Computed values

| Crystal | Symmetry | Method | Result |
|---|---|---|---|
| MnHfTiO6 | P42nm | r2SCAN+U | unit-cell volume 193.3 Å³; number of atoms in the cell 18 |
| RbLiF3 | P21/c | r2SCAN meta-GGA | conventional cell volume (20 atoms) 300.6 Å³ |